Simulation summary

ScNiB₄ (Pbam); DFT (r2SCAN); cell volume V (48 atoms): 418.6 Å³
BaGe₇P₁₂ (R3̄); r²SCAN+rVV10; unit cell volume (hexagonal axes, 60 atoms): 1288 Å³; volume per atom: 21.47 Å³
PdRh₂PtAg₂ (C2/m); DFT (r2SCAN); unit cell volume: 366.2 Å³; number of formula units Z: 4
SmZn3As3 (P63/mmc); DFT (r2SCAN); cell volume: 304.1 Å³; number of atoms in the cell: 14
WTiGe₂ (P6̄m2); DFT-PBEsol; volume of the unit cell (4 atoms): 62.15 Å³; volume per atom: 15.54 Å³
NaLi₂As (R3m); DFT (r2SCAN); volume of the unit cell (hexagonal axes, 12 atoms): 248.0 Å³
BaRuIrO₆ (P312); MACE-MPA-0 (machine-learned potential); unit cell volume (9 atoms): 142.3 Å³
Sn₅ZnP₂BiAs (Amm2); PET-MAD-S 1.6 (machine-learned potential); unit-cell volume: 548.0 Å³; number of atoms in the cell: 20